First-principles data

## Cu$_{2}$InGaO$_{4}$ (space group R$\bar{3}$m, rhombohedral)
r²SCAN+D3(BJ)-ATM results
electron effective mass: 0.53 m_e

## LaYO3 (space group C2)
r2SCAN results
distance to the next valence band: 0.02 eV

## SmCoSi3 (space group I4mm)
r2SCAN results
states at the Fermi level: 0.32 per eV per atom

## Mg$_{2}$Zn$_{3}$O$_{5}$ (space group Imm2, orthorhombic)
PET-OMAD-S (machine-learned potential) results
lowest optical phonon at the zone centre (negative if imaginary): 82.88 cm⁻¹
mean lattice thermal conductivity at 300 K: 24.53 W/(m K)
mean lattice thermal conductivity at 300 K with a single isotope of each element: 26.07 W/(m K)

## In$_{4}$BiTe$_{2}$ (space group I4$_{1}$/amd, tetragonal)
r²SCAN+rVV10 results
band centre from the Fermi level (filled shells, Bi 6p): -2.88 eV
electrons per atom (filled shells, Te 5s): 1.7
band centre from the Fermi level (filled shells, Te 5s): -11.50 eV
electrons per atom (filled shells, Te 5p): 4.2
band centre from the Fermi level (filled shells, Te 5p): -3.15 eV

## Ba$_{2}$ZnSb$_{2}$ (space group Cmc2$_{1}$, orthorhombic)
r²SCAN+rVV10 results
rms displacement along one axis at 0 K (Ba): 0.042 Å
rms displacement along one axis at 0 K (Zn): 0.055 Å
rms displacement along one axis at 0 K (Sb): 0.041 Å

## Ca$_{2}$InTaO$_{6}$ (space group C2/m, monoclinic)
r2SCAN results
distance to the next valence band: 0.03 eV

## Bi$_{2}$Se$_{2}$S (space group Immm, orthorhombic)
r²SCAN+SOC results
remark: The undoped crystal's own electrons and holes change the coefficient by 10 μV/K or more up to 10¹⁹ per cm³ at 300 K, up to 10²⁰ at 600 K and up to 10²⁰ at 900 K, and the second set's often at heavier doping and lower temperature too. Those values, of which some even have their sign reversed, hang on the gap, and on giving electrons and holes the same relaxation time. r2SCAN usually makes a gap too narrow. HSE06 gives these bands a gap of 0.10 eV
undoped conductivity over relaxation time (300 K): 0.67 ×10¹⁸ per Ω m s
undoped conductivity over relaxation time (600 K): 3.5 ×10¹⁸ per Ω m s
undoped conductivity over relaxation time (900 K): 9.0 ×10¹⁸ per Ω m s

## film of rhombohedral cadmium cyanamide (01$\bar{1}$2) on ferroelectric orthorhombic zirconia (110)
r²SCAN+rVV10 with HSE06 band edges results
valence offset (film less substrate): 1.58 eV
conduction offset (film less substrate): -0.319 eV

## RuSb$_{7}$As$_{24}$Te$_{48}$ (space group Cm, monoclinic)
r²SCAN+rVV10 results
formation energy: -0.01 eV/atom

## Ti$_{5}$ZnBi$_{2}$ (space group I4/mcm, tetragonal)
r2SCAN results
states at the Fermi level: 0.63 per eV per atom

## W$_{2}$Re$_{2}$S$_{7}$Se (space group P3m1, trigonal)
LDA results
density of states within about 0.4 eV of the Fermi level: 0.490 states/eV per atom

## strontium gallium tantalate (space group I4/m, tetragonal), antisite Ta on the Ga sublattice
r²SCAN with HSE06 band edges results
remark: further charges may be stable
zero phonon line (hole capture at charge +1): 4.60 eV
relaxation energy (hole capture at charge +1): 0.76 eV
mean phonon energy (hole capture at charge +1): 96 meV
lower bound on the Huang Rhys factor (hole capture at charge +1): 8.0
classical barrier to nonradiative capture (hole capture at charge +1): 4.83 eV
emission peak if radiative (hole capture at charge +1): 3.84 eV

## melt-quenched amorphous Al$_{0.68}$Ti$_{0.2}$Si$_{0.12}$O$_{1.66}$
r²SCAN+rVV10 results
remark: a learned potential made the glass
electronic dielectric constant: 3.29
static dielectric constant: 10.5

## LaAgAl (space group P-62m)
r2SCAN results
plasma frequency: 2.40 eV
rms Fermi velocity: 2.70 ×10⁵ m/s
resistivity times mean free path: 26.3 ×10⁻¹⁶ Ω m²
lowest plasma frequency: 1.95 eV
highest plasma frequency: 3.10 eV
resistivity times mean free path along best axis: 15.7 ×10⁻¹⁶ Ω m²

## C$_{8}$H$_{12}$F$_{6}$N$_{4}$O$_{6}$S$_{2}$Zn (space group P$\bar{1}$, triclinic)
r²SCAN+rVV10 shifted to the HSE06 gap results
onset of direct absorption at 1 per μm: 6.60 eV
theoretical onset above band gap: 0.35 eV
onset of direct absorption at 10 per μm: 7.33 eV
direct absorption at 589 nm: 0.00 per μm
efficiency of an ideal solar cell 0.5 μm thick by direct absorption: 0.0 %

## Ba$_{3}$ZnMo$_{2}$O$_{9}$ (space group C2, monoclinic)
r²SCAN+U results
elastic constant (C11): 242 GPa
elastic constant (C12): 94.9 GPa
elastic constant (C13): 82.7 GPa
elastic constant (C22): 239 GPa
elastic constant (C23): 80.7 GPa
elastic constant (C33): 251 GPa

## La$_{4}$PtAl$_{12}$ (space group Im$\bar{3}$m, cubic)
r2SCAN results
interband ε2 (3 eV): 18
interband ε2 (5 eV): 7.7

## Rb2CaCd2S4 (space group C2/m)
r²SCAN+rVV10 shifted to the HSE06 gap results
refractive index at 589 nm (along c): 2.15
refractive index at 589 nm (along b): 2.19
refractive index at 589 nm (perpendicular to the bc plane): 2.22

## BaYSe2 (space group R-3m)
r²SCAN+rVV10 results
colour CIELAB (L*): 26
colour CIELAB (a*): 13
colour CIELAB (b*): -19
colour CIELAB (C*): 23

## Ba4Au3Si20 (space group Pm-3n)
r2SCAN results
highest phonon frequency: 429 cm-1
mean phonon frequency: 238 cm-1
Debye temperature of the mean phonon frequency: 456 K
widest phonon gap: 20 cm-1
zero point energy: 44.2 meV/atom
isochoric specific heat at 298 K: 0.347 J/(g K)

## VMoC (space group R$\bar{3}$m, rhombohedral)
r2SCAN results
volume: 11.7 Å³/atom

## Bi5Al3Cl12 (space group R-3c)
r²SCAN+rVV10 results
mean phonon frequency (Bi): 71 cm-1
mean phonon frequency (Al): 361 cm-1
mean phonon frequency (Cl): 159 cm-1

## Cs$_{3}$IO$_{5}$ (space group Cmcm, orthorhombic), mobile holes (h⁺)
r²SCAN+SOC results
remark: The holes are so heavy that they may hop rather than move in bands, which the calculation assumes
Seebeck coefficient at 300 K (doping 1e+18 per cm³): 797 μV/K
Seebeck coefficient at 300 K (doping 1e+19 per cm³): 598 μV/K
Seebeck coefficient at 300 K (doping 1e+20 per cm³): 400 μV/K
Seebeck coefficient at 300 K (doping 1e+21 per cm³): 199 μV/K

## AmBS3 (space group Pna21)
r2SCAN results
sizes of spin moments (with spin-orbit coupling, Am): 5.74 μB
net spin moment (with spin-orbit coupling): 5.84 μB per formula unit

## SrAl$_{2}$Sb$_{2}$O$_{7}$ (space group R32, rhombohedral), Li substitutional on Sr
HSE06 results
remark: further charges may be stable
transition level above valence band (0/-1): 0.65 eV
transition level below conduction band (0/-1): 3.72 eV

## MnSi(BO3)2 (space group R-3)
r²SCAN+U results
field gradient Vzz (B): 2.87 ×10²¹ V/m²
field gradient's asymmetry (B): 0.00
quadrupole coupling size (B): 2.82 MHz
highest NQR line (B): 1.41 MHz
field gradient Vzz (O): -8.36 ×10²¹ V/m²
field gradient's asymmetry (O): 0.86

## Ba$_{2}$GeTe$_{4}$ (space group P2$_{1}$/m, monoclinic)
GAM results
formation energy: -0.88 eV/atom

## AgAl2Si2As5 (space group C2), temperature: 300, grain: 50
r2SCAN results
lattice thermal conductivity in its best direction at 300 K by the Boltzmann equation in r2SCAN: 9.42 W/(m K)
mean lattice thermal conductivity with one isotope of each element at 300 K by the Boltzmann equation in r2SCAN: 9.14 W/(m K)
share of the heat-carrying phonons' scattering that is by four-phonon collisions at 300 K by the Boltzmann equation in r2SCAN: 9.9 %
free path beyond which half of the heat is carried at 300 K by the Boltzmann equation in r2SCAN: 265.4 nm
lattice thermal conductivity along a at 300 K by the Boltzmann equation in r2SCAN: 8.93 W/(m K)
lattice thermal conductivity along b at 300 K by the Boltzmann equation in r2SCAN: 9.19 W/(m K)

## C3H3InO6 (space group P63), N on O's site, site 6c at 0.02 0.58 0.76, in equilibrium with the phases into which the crystal would decompose
r²SCAN+rVV10 with HSE06 band edges results
formation energy with Fermi level at valence band top (charge +1): -1.02 eV
formation energy with Fermi level at valence band top (charge 0): 2.76 eV
formation energy with Fermi level at valence band top (charge -1): 6.12 eV

## Li$_{5}$NBr$_{2}$ (space group Immm, orthorhombic)
r2SCAN results
gap slope with pressure: 97.9 meV/GPa
theoretical gap slope with log volume: -2.71 eV
theoretical least direct gap slope with log volume: -3.28 eV
hydrostatic bulk modulus: 27.6 GPa

## PdF3 (space group P321)
r2SCAN results
formation energy: -1.41 eV/atom
observed: Pd2F6 (R-3): formation enthalpy -967.4 kJ/mol (298.15 K, fluorine bomb calorimetry)